Computed values

r2SCAN run on CeBi2Cu2O4S2 in I4/mmm finished: N(E_F) including spin-orbit coupling = 0.49 per eV per atom
r2SCAN run on Y2SiO5 in Pnma finished: α_e = 2.80, electron-polaron binding energy E_b = 181 meV, polaronic electron mass = 1.0 m0, average LO phonon energy = 62 meV
PBEsol run on YScO2S in P4mm finished: lowest q = 0 optical phonon frequency ν_opt (minus sign if imaginary) = 145.4 cm-1, mean high-frequency relative permittivity = 5.019, Tr(κ_L)/3 at 300 K = 13.99 W/m·K, lattice thermal conductivity perpendicular to the c axis at 300 K = 16.25 W/m·K, mean κ_lat of the monoisotopic crystal at T = 300 K = 14.02 W/m·K, mean long-wavelength refractive index = 2.240
r2SCAN run on Ba5V2O4S8 in Cmce finished: NN V–O separation = 1.67 angstrom, d_NN(S–S) = 2.12 angstrom, NN V–S separation = 2.18 angstrom, NN Ba–O separation = 2.69 angstrom, NN Ba–S separation = 3.13 angstrom
r2SCAN run on Hf2V3Mo in R-3m finished: N(E_F) including spin-orbit coupling = 1.28 per eV per atom
HSE06 run on β-Ga2O3, H interstitial complexed with a Ti-on-Ga substitution (remark: at or just beyond a band edge in HSE06) finished: transition level (+1/−1) above E_v = 4.38 eV, transition level (+1/−1) below E_c = -0.20 eV
r2SCAN+D3(BJ) run on Zr2SiPTe2 in P-4m2 finished: lowest q = 0 optical phonon frequency ν_opt (minus sign if imaginary) = 66.34 cm-1
PBEsol run on Mg2AgInSe4 in I-42m, under 1 GPa finished: lowest q = 0 optical phonon frequency ν_opt (minus sign if imaginary) = 38.85 cm-1